Computed values

Ca2SnO4 (Pbam), Al on Sn's site / HSE06 (remark: further charges may be stable) / transition level above valence band (+2/+1): 0.73 eV / transition level below conduction band (+2/+1): 3.80 eV / transition level above valence band (+1/-1): 1.22 eV / transition level below conduction band (+1/-1): 3.32 eV
La2Ge9 (Pmmn) / r2SCAN / nearest neighbours (Ge–Ge): 2.47 Å / nearest neighbours (La–Ge): 3.07 Å
hexagonal elpasolite Cs2NaAlF6 (R-3m), (10-11) surface, ending in 0.5 F (out of 3 F) over F, from the bulk band edges / r2SCAN / surface electron affinity: -0.3 eV
lithium beryllium silicate (#20), p-type transport / r2SCAN + SOC / highest power factor over relaxation time (300 K): 10 ×10¹⁰ W/(m K² s) / highest power factor over relaxation time (600 K): 26 ×10¹⁰ W/(m K² s) / highest power factor over relaxation time (900 K): 32 ×10¹⁰ W/(m K² s)
CuPS4Sr (#82) / r2SCAN and r2SCAN+rVV10 / refractive indices for light polarised (across c): 2.345 / refractive indices for light polarised (along c): 2.172
AlAu2U (#62), (100) slab, U-terminated, with Al beneath / r2SCAN / surface energy: 1.3 J/m²
C6Ge2Si5Sn3 (#156), +1.6% biaxial strain in the (0001) plane / HSE06 / density of states within about 0.4 eV of the Fermi level: 0.081 states/eV per atom
P4/nmm LaOBr(001) on Fd-3m Si(100) / r2SCAN+rVV10 / work of separation: 0.52 J/m² / shortest distance across: 2.57 Å / interface dipole: -0.50 eV